First-principles data

compound  symmetry  system  theory  remark  result  experimental value
orthorhombic KCuHfSe2S  Cmcm, #63  -  r²SCAN  -  effective mass of holes in the a direction 0.25 m_e; hole eff. mass (c direction) 0.91 m_e; hole mass along the b-axis 6.3 m_e  -
TaZrCN  P63mc  on the lattice of TaNbCN  r²SCAN  -  DOS near E_F (about ±0.2 eV) 0.238 states/eV per atom  -
rhombohedral CaHgSe2  R-3m, #166  -  AM05  -  E_form -1.11 eV atom⁻¹  -
Hf4ZrN6  Cmcm  -  r²SCAN  -  elastic tensor component C44 77.2 GPa; elastic tensor component C55 101 GPa; elastic tensor component C66 187 GPa  -
MnHf4(PO4)6  R-3  at 300 K  r²SCAN+U  -  lattice thermal conductivity along the a axis 1.5 W m-1 K-1; κ_L along b 1.5 W m-1 K-1; lattice thermal conductivity κ_l in the c direction 1.2 W m-1 K-1  -
C49 TiSi2  Cmcm, #63  [001] axis strained uniaxially by +3%  PBEsol  -  calculated bandgap energy 0.00 eV  unstrained TiSi2 (C49, Cmcm): band gap = 0 eV (metallic, no gap)
orthorhombic C3H7MnNO7  P2_12_12_1, #19  -  r²SCAN+U+rVV10  -  shortest H–O bond length 1.00 angstrom; shortest N–H bond length 1.04 angstrom; shortest H–C bond length 1.10 angstrom; shortest C–O bond length 1.25 angstrom; shortest Mn–O bond length 2.13 angstrom  -
monoclinic IrBi2  P2_1/c, #14  -  r²SCAN+SOC  The undoped crystal's own electrons and holes change the coefficient by 10 μV/K or more up to 10²⁰ per cm³ at 300 K, up to 10²⁰ at 600 K and up to 10²¹ at 900 K, and the second set's often at heavier doping and lower temperature too. Those values, of which some even have their sign reversed, hang on the overlap, and on giving electrons and holes the same relaxation time. HSE06 gives these bands a gap of 0.07 eV  S (undoped, 300 K) 25 μV K⁻¹; S (undoped, 600 K) 14 μV K⁻¹; S (undoped, 900 K) -9 μV K⁻¹  -
amorphous Sn-Zn-Zr-O (cation ratio Sn:Zn:Zr = 63:32:5)  -  -  r²SCAN+rVV10  a learned potential made the glass  mass per unit volume 6.169 g/cm3; Young modulus 110.919 GPa; average cation coordination number 5.369; mean bond length 2.048 angstrom; per-atom formation energy -1.801 eV atom⁻¹  -
trigonal RbFeMo2O8  P-3m1, #164  -  optB88-vdW  -  E_form -2.07 eV atom⁻¹  -
orthorhombic SrHf2S4  Cmcm, #63  -  HSE06  -  calculated bandgap energy 0.00 eV  -
monoclinic Ir(SH)S  P2_1/m, #11  -  r²SCAN+rVV10  -  shortest H–S bond length 1.40 angstrom; shortest Ir–S bond length 2.36 angstrom  -
La4NiO8  Cmmm  -  r²SCAN+U  -  principal component of the electric field gradient at the nickel site 12.3 ×10²¹ V/m²; asymmetry parameter η of the Ni EFG tensor 0.01; magnitude of C_Q(Ni) 48.2 MHz; highest NQR transition frequency for Ni 24.1 MHz  -
tetragonal SrPd2Zn2  I4/mmm, #139  -  r²SCAN  -  electron occupation of the 4d subshell per palladium atom 9.6; mean energy of the filled palladium 4d states measured from the Fermi level -3.04 eV; electron occupation of the 3d subshell per zinc atom 10; mean energy of the filled zinc 3d states measured from the Fermi level -7.31 eV  -
YSc2N3  P-3m1  -  r²SCAN  -  dω/dP of the highest-frequency phonon 3.6 cm-1/GPa; Grüneisen parameter of the highest-frequency mode 1.10; minimum mode Grüneisen parameter for frequencies at or above 50 cm-1 1.03; K_0 194 GPa  -
monoclinic Li2AcPuSe4  P2/m, #10  -  HSE06  -  calculated bandgap energy 2.22 eV  -
monoclinic Ga2TeSe2  Cc, #9  conduction-band electrons  r²SCAN+SOC  -  (S²σ/τ)_max at T = 300 K 17 ×10¹⁰ W/(m K² s); (S²σ/τ)_max at T = 600 K 44 ×10¹⁰ W/(m K² s); (S²σ/τ)_max at T = 900 K 68 ×10¹⁰ W/(m K² s)  -
HfZrMo4  F-43m  -  PBEsol  -  average volume per atom 17.7 Å^3/atom  -
tetragonal La3RuZn2  P4/mmm, #123  -2.4% (001) biaxial strain, out-of-plane dimension fixed  HISS  -  lowest q = 0 optical phonon frequency ν_opt (minus sign if imaginary) 59.67 cm^-1  -
spinel magnesium scandium sulfide (110)/trigonal Mg3Nb6O11 (11-20) stack  -  -  r²SCAN+rVV10 with HSE06 band edges  -  valence band discontinuity ΔE_v (positive if higher in the film) -2.20 eV; conduction band discontinuity ΔE_c (positive if higher in the film) -0.78 eV  -
LaCuO2  P63/mmc  -  r²SCAN  -  high-frequency dielectric constant 4.57; vibrational part of the static dielectric constant 7.63; refractive index n 2.14; refractive index anisotropy (Δn) 0.134; electronic zero-frequency reflectivity R(0) 0.131; α_e 9.38 Å³ per formula unit  -
tetragonal Sc3Rh5B2  P4/mbm, #127  -  r²SCAN  -  hyperbolic bandwidth 0.00 eV; average imaginary part of the interband relative permittivity (800–2500 nm) 32  -
amorphous Ta-Si-Ti-O (cation ratio Ta:Si:Ti = 71:22:7)  -  -  r²SCAN+rVV10  a learned potential made the glass  mass per unit volume 6.174 g/cm3; Young modulus 86.807 GPa; average cation coordination number 5.133; mean bond length 1.883 angstrom; per-atom formation energy -3.022 eV atom⁻¹  -
trigonal RbCrS2O8  P-3, #147  -  PBEsol  -  E_form -1.76 eV atom⁻¹  -